Within r²SCAN, cesium scandium double molybdate (P-3m1) is found to have a position of the strongest infrared absorption line in the range 770 to 1250 cm⁻¹ of 798 cm⁻¹, a fraction of the full-spectrum IR intensity in the strongest line between 770 and 1250 cm⁻¹ of 58 %, an IR intensity of the strongest mode between 770 and 1250 cm⁻¹ of 6638 km/mol per formula unit and a volume-normalised total infrared band strength in the range 770–1250 cm⁻¹ of 35.64 km/mol per Å³.